Calculated properties

formula & space group & method & result \\
\hline
Pb2TeS & Pmn21, #31 & r2SCAN & volume of the conventional unit cell 253.0 Å³; number of atoms in the cell 8; volume per atom 31.62 Å³ \\
titanium monosilicide (TiSi) & Cmmm, #65 & LDA & unit cell volume 55.13 Å³; number of atoms in the cell 4 \\